When cubic GeTe (Fm-3m) is calculated with G0W0 from HSE06 with spin-orbit coupling, the signed inversion gap at the G0W0 level (negative when bands are inverted) is 0.24 eV and the energy margin of the class assignment at the G0W0 level is 0.24 eV.